Al2CoIr (P21); PBE; unit cell volume 106.5 Å³; number of atoms in the cell 8
CuHf3 (P4/mmm); PET-OMat-S (machine-learned potential); cell volume V 78.14 Å³; number of formula units Z 1
La2BeNiO6 (Fm-3m); r2SCAN; cell volume V (40 atoms) 416.4 Å³
OsMoTa2 (Fm-3m); PBEsol; volume of the unit cell (16 atoms) 255.4 Å³
Sr2NiAu3Zn4 (Amm2); AM05; unit cell volume 399.5 Å³; number of formula units Z 2
CdZnK2STe2 (Cm); LDA; cell volume V 413.4 Å³; number of formula units Z 2
Ta2ZrHfTe8 (P2/m); PBE+D3(BJ); cell volume 320.6 Å³; number of formula units Z 1
W4Se5STe2 (Cm); rVV10; conventional cell volume (24 atoms) 538.6 Å³
TiMn2 (P63/mmc); HSE06+D3; cell volume (Z = 4) 188.3 Å³
BaCdB2O5 (C2); r2SCAN; conventional cell volume 249.0 Å³; number of formula units Z 2
YCsTe3O8 (R-3); PBEsol; cell volume V (hexagonal axes) 1333 Å³; number of atoms in the cell 78
stannite CdCu2SiTe4; r2SCAN; cell volume (Z = 2) 448.2 Å³